Calculated properties

Within r2SCAN meta-GGA, AuGeAs (C2, #5) is found to have a K$_0$ of 76 GPa.